First-principles data

crystal & experiment & theory & calculated direct gap Eg^dir [eV] & calculated band-gap energy (incl. SOC) [eV] & ρ [g/cc] & energy above the convex hull of competing phases [meV atom⁻¹] \\
\hline
zinc-blende BeSe & smallest direct gap 5.5 eV (zincblende, direct gap at zone centre), band gap 4.0 eV, density 4.315 g/cm³ (sphalerite) & HSE06+D3 & 5.76 & 3.22 & 4.46 & -930 \\